Computed values

crystal & functional & remark & result \\
\hline
HgxCd1−xS (x = 0.25)/CdS heterojunction on a (110) InP substrate & HSE06 + SOC & - & conduction band offset (CdS relative to Hg0.25Cd0.75S) 0.317 eV; valence band offset (Hg0.25Cd0.75S relative to CdS) 0.170 eV; calculated E_g(Hg0.25Cd0.75S) 1.600 eV; calculated E_g(CdS) 2.087 eV \\
AgTaO3/NaSbO3 on CaTiO3(001) & a dielectric-dependent hybrid + SOC & this method failed a lab check: barrier for electrons & conduction band offset (NaSbO3 relative to AgTaO3) -0.866 eV \\
SrxCa1−xSnO3 (x = 0.5)/LaGaxSc1−xO3 (x = 0.5) heterojunction on a (001) SrZr0.5Ti0.5O3 substrate & a dielectric-dependent hybrid + SOC & this method failed a lab check: barrier for electrons & conduction band offset (LaGa0.5Sc0.5O3 relative to Sr0.5Ca0.5SnO3) 2.624 eV \\
GaAs1−xSbx (x = 0.3125)/Al0.9375Ga0.0625As0.6875Sb0.3125 heterojunction on a (001) GaAs substrate & HSE06 + SOC & - & conduction band offset (Al0.9375Ga0.0625As0.6875Sb0.3125 relative to GaAs0.6875Sb0.3125) -0.0133 eV; valence band offset (GaAs0.6875Sb0.3125 relative to Al0.9375Ga0.0625As0.6875Sb0.3125) 0.409 eV; calculated E_g(GaAs0.6875Sb0.3125) 0.909 eV; calculated E_g(Al0.9375Ga0.0625As0.6875Sb0.3125) 1.30 eV \\
AlxGa1−xN (x = 0.25)/In0.0625Al0.875Ga0.0625N heterojunction on a (0001) GaN substrate & HSE06 + SOC & - & conduction band offset (In0.0625Al0.875Ga0.0625N relative to Al0.25Ga0.75N) 0.616 eV; calculated E_g(Al0.25Ga0.75N) 3.683 eV; calculated E_g(In0.0625Al0.875Ga0.0625N) 4.608 eV \\
MgxZn1−xO (x = 0.3125)/MgxZn1−xO (x = 0.125) heterojunction on a (0001) GaN substrate & HSE06 + SOC & - & conduction band offset (Mg0.125Zn0.875O relative to Mg0.3125Zn0.6875O) -0.268 eV; calculated E_g(Mg0.3125Zn0.6875O) 3.141 eV; calculated E_g(Mg0.125Zn0.875O) 2.728 eV \\
GaAs0.4375Sb0.5625/Al0.1875Ga0.8125Sb on InAs0.5P0.5(001) & HSE06 + SOC & - & conduction band offset (Al0.1875Ga0.8125Sb relative to GaAs0.4375Sb0.5625) 0.523 eV; valence band offset (GaAs0.4375Sb0.5625 relative to Al0.1875Ga0.8125Sb) -0.192 eV; calculated E_g(GaAs0.4375Sb0.5625) 0.522 eV; calculated E_g(Al0.1875Ga0.8125Sb) 0.853 eV \\
Zn0.1875Cd0.8125Se0.5625Te0.4375/Hg0.625Mg0.375Se on GaSb(001) & HSE06 + SOC & - & conduction band offset (Hg0.625Mg0.375Se relative to Zn0.1875Cd0.8125Se0.5625Te0.4375) -0.608 eV; valence band offset (Zn0.1875Cd0.8125Se0.5625Te0.4375 relative to Hg0.625Mg0.375Se) 0.327 eV; calculated E_g(Zn0.1875Cd0.8125Se0.5625Te0.4375) 1.203 eV; calculated E_g(Hg0.625Mg0.375Se) 0.922 eV \\
In0.3125Al0.1875Ga0.5As0.625P0.375/InxGa1−xAs (x = 0.625) heterojunction on a (110) InP substrate & HSE06 + SOC & - & conduction band offset (In0.625Ga0.375As relative to In0.3125Al0.1875Ga0.5As0.625P0.375) -0.330 eV; valence band offset (In0.3125Al0.1875Ga0.5As0.625P0.375 relative to In0.625Ga0.375As) -0.175 eV; calculated E_g(In0.3125Al0.1875Ga0.5As0.625P0.375) 1.06 eV; calculated E_g(In0.625Ga0.375As) 0.553 eV \\
KNbO3/K0.5Na0.5SbO3 on KNbO3(001) & a dielectric-dependent hybrid + SOC & this method failed a lab check: barrier for electrons & conduction band offset (K0.5Na0.5SbO3 relative to KNbO3) -1.40 eV \\
InAs/AlxGa1−xSb (x = 0.6875) heterojunction on a (001) Al0.375Ga0.625Sb substrate & HSE06 + SOC & - & conduction band offset (Al0.6875Ga0.3125Sb relative to InAs) 1.421 eV; valence band offset (InAs relative to Al0.6875Ga0.3125Sb) -0.289 eV; calculated E_g(InAs) 0.232 eV; calculated E_g(Al0.6875Ga0.3125Sb) 1.364 eV \\
Al0.625Ga0.375As0.125Sb0.875/AlSb heterojunction on a (001) GaSb substrate & HSE06 + SOC & - & conduction band offset (AlSb relative to Al0.625Ga0.375As0.125Sb0.875) 0.008 eV; valence band offset (Al0.625Ga0.375As0.125Sb0.875 relative to AlSb) 0.123 eV; calculated E_g(Al0.625Ga0.375As0.125Sb0.875) 1.325 eV; calculated E_g(AlSb) 1.456 eV \\
CaxPb1−xZrO3 (x = 0.5)/SrZrO3 heterojunction on a (001) Ca0.5Pb0.5ZrO3 substrate & a dielectric-dependent hybrid + SOC & this method failed a lab check: barrier for electrons & conduction band offset (SrZrO3 relative to Ca0.5Pb0.5ZrO3) 0.074 eV \\
In0.6875Al0.3125As0.75Sb0.25/Al0.75Ga0.25Sb on GaSb(001) & HSE06 + SOC & - & conduction band offset (Al0.75Ga0.25Sb relative to In0.6875Al0.3125As0.75Sb0.25) 0.933 eV; valence band offset (In0.6875Al0.3125As0.75Sb0.25 relative to Al0.75Ga0.25Sb) -0.188 eV; calculated E_g(In0.6875Al0.3125As0.75Sb0.25) 0.605 eV; calculated E_g(Al0.75Ga0.25Sb) 1.350 eV \\
InxAl1−xAs (x = 0.3125)/InAs1−xPx (x = 0.5625) heterojunction on a (001) In0.875Al0.125P substrate & HSE06 + SOC & - & conduction band offset (InAs0.4375P0.5625 relative to In0.3125Al0.6875As) -0.730 eV; valence band offset (In0.3125Al0.6875As relative to InAs0.4375P0.5625) -0.184 eV; calculated E_g(In0.3125Al0.6875As) 1.816 eV; calculated E_g(InAs0.4375P0.5625) 0.902 eV \\
Hg0.6875Zn0.3125Te/Zn0.125Cd0.875Se0.375Te0.625 on CdTe(110) & HSE06 + SOC & - & conduction band offset (Zn0.125Cd0.875Se0.375Te0.625 relative to Hg0.6875Zn0.3125Te) 0.346 eV; valence band offset (Hg0.6875Zn0.3125Te relative to Zn0.125Cd0.875Se0.375Te0.625) 0.444 eV; calculated E_g(Hg0.6875Zn0.3125Te) 0.124 eV; calculated E_g(Zn0.125Cd0.875Se0.375Te0.625) 0.914 eV \\
β-(AlxGa1−x)2O3 (x = 0.25)/β-Al0.25In0.25Ga1.5O3 heterojunction on a (010) β-Al0.5Ga1.5O3 substrate & a dielectric-dependent hybrid + SOC & - & conduction band offset (β-Al0.25In0.25Ga1.5O3 relative to β-Al0.5Ga1.5O3) -0.522 eV; calculated E_g(β-Al0.5Ga1.5O3) 5.583 eV; calculated E_g(β-Al0.25In0.25Ga1.5O3) 5.059 eV \\
PbHf0.75Sn0.25O3/LaSc0.5Lu0.5O3 on PbHf0.75Sn0.25O3(001) & a dielectric-dependent hybrid + SOC & this method failed a lab check: barrier for electrons & conduction band offset (LaSc0.5Lu0.5O3 relative to PbHf0.75Sn0.25O3) 2.237 eV \\
InAs/In0.875Ga0.125P0.625Sb0.375 heterojunction on a (001) InP substrate & HSE06 + SOC & - & conduction band offset (In0.875Ga0.125P0.625Sb0.375 relative to InAs) 0.497 eV; calculated E_g(InAs) 0.319 eV \\
MgS/Zn0.4375Mg0.5625S on GaAs(110) & HSE06 + SOC & - & conduction band offset (Zn0.4375Mg0.5625S relative to MgS) -0.345 eV; valence band offset (MgS relative to Zn0.4375Mg0.5625S) -0.537 eV; calculated E_g(MgS) 4.532 eV; calculated E_g(Zn0.4375Mg0.5625S) 3.650 eV \\
β-AlGaO3/β-(AlxGa1−x)2O3 (x = 0.25) heterojunction on a (001) β-Al0.5Ga1.5O3 substrate & a dielectric-dependent hybrid + SOC & - & conduction band offset (β-Al0.5Ga1.5O3 relative to β-AlGaO3) -0.512 eV; calculated E_g(β-AlGaO3) 6.190 eV; calculated E_g(β-Al0.5Ga1.5O3) 5.547 eV \\
K0.5Na0.5Nb0.25Sb0.75O3/K0.5Na0.5TaO3 on K0.5Na0.5Nb0.25Sb0.75O3(001) & a dielectric-dependent hybrid + SOC & this method failed a lab check: barrier for electrons & conduction band offset (K0.5Na0.5TaO3 relative to K0.5Na0.5Nb0.25Sb0.75O3) 0.402 eV \\
Cd0.5625Mg0.4375Se0.6875Te0.3125/AlSb heterojunction on a (110) AlSb substrate & HSE06 + SOC & this method failed a lab check: barrier for electrons & conduction band offset (AlSb relative to Cd0.5625Mg0.4375Se0.6875Te0.3125) 0.896 eV \\
SrZrxTi1−xO3 (x = 0.25)/AgNbxSb1−xO3 (x = 0.5) heterojunction on a (001) AgNb0.5Sb0.5O3 substrate & a dielectric-dependent hybrid + SOC & this method failed a lab check: barrier for electrons & conduction band offset (AgNb0.5Sb0.5O3 relative to SrZr0.25Ti0.75O3) 0.166 eV \\